DFT results

tetragonal magnesium silicide (Mg<sub>2</sub>Si) (P4/nmm) | r2SCAN | N_3p(E<sub>F</sub>) of Si in states/(eV·Si atom): 0.56
monoclinic lithium tellurite (Li<sub>2</sub>TeO<sub>3</sub>) (C2/c), absolute temperature 600 K | r2SCAN+rVV10 | b-direction phonon thermal conductivity k<sub>ph</sub>: 3.9 W/(m·K)